HSE06 gives a pair made of a silicon dopant on an indium site and a zinc dopant on an indium site in bixbyite indium oxide in Ia-3, cubic (remark: shallow levels aren't counted) a minimum stable charge of 0 e.